r2SCAN+rVV10 gives MnTe2 [R-3m, #166] a calculated electronic band gap Eg with SOC included of 0.00 eV.